1. InCrO3 (#161): r2SCAN+rVV10 volume of the conventional unit cell (hexagonal axes) 326.1 Å³, number of atoms in the cell 30
2. Ta2Nb2CN (#6): PBEsol volume of the conventional unit cell 81.07 Å³, number of atoms in the cell 6